- CaZnAl (No. 62): DFT-r2SCAN unit-cell volume (Z = 4) 256.9 Å³